TiMn2Al5 (I4/mmm) (temperature: 1600) was studied in PET-OMat, by classical dynamics, where its mean CLTE, 300 K to 1600 K (MD, universal potential) equals 15.3 10⁻⁶/K.